Crystal & Space group & experiment & Theory & Result \\
\hline
AgBa$_2$PF$_2$ & P6$_3$/mmc & - & r2SCAN & theoretical density 5.41 g/cm³; energy above the convex hull of competing phases 31 meV atom⁻¹; cohesive energy 4.52 eV atom⁻¹ \\
BaMo$_3$Te$_3$ & P6$_3$/m & - & r2SCAN+rVV10 & theoretical density 7.39 g/cm³; energy above the convex hull of competing phases 52 meV atom⁻¹; cohesive energy 4.69 eV atom⁻¹ \\
K6Ni5Mn6O23 & P1 & - & r2SCAN+U & theoretical density 3.99 g/cm³ \\
BaZn$_2$N$_2$ & I4/mmm & - & r2SCAN+rVV10 & theoretical density 6.82 g/cm³; cohesive energy 3.43 eV atom⁻¹ \\
TlGa$_2$VSe$_6$ & P1 & - & r2SCAN+rVV10 & theoretical density 5.46 g/cm³; energy above the convex hull of competing phases 83 meV atom⁻¹; cohesive energy 3.57 eV atom⁻¹ \\
MgPt$_2$Ga$_2$Ge & P$\bar{4}$m2 & - & r2SCAN & theoretical density 9.70 g/cm³; energy above the convex hull of competing phases 15 meV atom⁻¹; cohesive energy 4.40 eV atom⁻¹; density of states at the Fermi energy 0.38 per eV per atom \\
Sr$_2$MnRuGe$_2$ & P4/nmm & - & r2SCAN & theoretical density 5.59 g/cm³; energy above the convex hull of competing phases 1 meV atom⁻¹; cohesive energy 4.03 eV atom⁻¹; density of states at the Fermi energy 0.15 per eV per atom \\
HfTaBe$_2$B$_2$ & P6$_3$/mmc & - & r2SCAN & theoretical density 10.52 g/cm³; cohesive energy 6.41 eV atom⁻¹; density of states at the Fermi energy 0.23 per eV per atom \\
AuIn3 & P63/mmc & - & PBE+D3(BJ) & theoretical density 9.347 g/cm³; average nearest-neighbor distance ⟨d$_{NN}$⟩ 2.933 Å; lattice parameter a 7.085 Å; unit-cell parameter c 4.425 Å; average of the 12 shortest interatomic distances from the In site 3.292 Å \\
Ba$_2$Co$_4$O$_7$ & Imm2 & - & r2SCAN+U & theoretical density 5.14 g/cm³ \\
Cs$_4$Te$_2$Se$_3$S & P1 & - & r2SCAN+rVV10 & theoretical density 4.64 g/cm³; cohesive energy 2.97 eV atom⁻¹ \\
YGaSeO$_6$ & P312 & - & r2SCAN & theoretical density 5.38 g/cm³; energy above the convex hull of competing phases 47 meV atom⁻¹; cohesive energy 4.94 eV atom⁻¹ \\
NbNCl2 & P21/m & - & r2SCAN+rVV10 & theoretical density 3.08 g/cm³; energy above the convex hull of competing phases 51 meV atom⁻¹; cohesive energy 4.90 eV atom⁻¹ \\
CuTiS2 & R3m & - & r2SCAN+rVV10 & theoretical density 4.51 g/cm³; energy above the convex hull of competing phases 74 meV atom⁻¹; cohesive energy 4.93 eV atom⁻¹; density of states at the Fermi energy 0.51 per eV per atom \\
SrSO$_4$ (strontium sulphate) & P6$_2$22 & SrSO4 (celestite, Pnma): density 4 g/cm³ (specific gravity, rounded) & r2SCAN & theoretical density 3.03 g/cm³; energy above the convex hull of competing phases 21 meV atom⁻¹; cohesive energy 5.09 eV atom⁻¹ \\
Tl$_2$O$_3$ (dithallium trioxide) & Pmma & Tl2O3 (Ia-3): cohesive energy 3.12 eV per atom (heats of formation); Tl2O3 (cubic, Ia-3): density 10 g/cm³ (293 K) & r2SCAN & theoretical density 10.11 g/cm³; energy above the convex hull of competing phases 60 meV atom⁻¹; cohesive energy 3.26 eV atom⁻¹; density of states at the Fermi energy 0.07 per eV per atom \\
Nb$_2$Ni$_3$CdSn$_3$ & C222 & - & r2SCAN & theoretical density 8.41 g/cm³; energy above the convex hull of competing phases 3 meV atom⁻¹; cohesive energy 4.44 eV atom⁻¹ \\
ScIrH & Pmma & - & r2SCAN & theoretical density 10.99 g/cm³; density of states at the Fermi energy 0.28 per eV per atom \\
NbS$_2$ICl & P$\bar{1}$ & - & optB86b-vdW & theoretical density 4.24 g/cm³; energy above the convex hull of competing phases 5 meV atom⁻¹ \\
PtHgCd2 & P4/mmm & - & r2SCAN & theoretical density 13.14 g/cm³; energy above the convex hull of competing phases 101 meV atom⁻¹; cohesive energy 2.25 eV atom⁻¹; density of states at the Fermi energy 0.31 per eV per atom \\
Rb$_3$Mn$_2$AuF$_{12}$ & Pmm2 & - & r2SCAN+U & theoretical density 4.24 g/cm³; energy above the convex hull of competing phases 69 meV atom⁻¹ \\
La$_2$Ni$_2$Sn & Cmmm & - & r2SCAN & theoretical density 7.45 g/cm³; cohesive energy 4.60 eV atom⁻¹; density of states at the Fermi energy 0.754 per eV per atom \\
CsGe$_2$ & P6$_3$/mmc & - & r2SCAN & theoretical density 4.91 g/cm³; cohesive energy 2.96 eV atom⁻¹; density of states at the Fermi energy 0.34 per eV per atom \\
ScNi$_3$Os$_3$P$_4$ & P$\bar{6}$ & - & PBEsol & theoretical density 10.80 g/cm³; density of states at the Fermi energy 0.40 per eV per atom \\